Computed values

## sodium barium tantalum oxide NaBa3TaO6 in R-3c, vacancy on the O sublattice (V_{O}), growth conditions giving the lowest defect formation energy
r²SCAN with HSE06 band edges results
remark: further charges may be stable
formation energy with Fermi level at valence band top (charge +2): -5.94 eV
formation energy with Fermi level at valence band top (charge +1): -2.88 eV
formation energy with Fermi level at valence band top (charge 0): 1.26 eV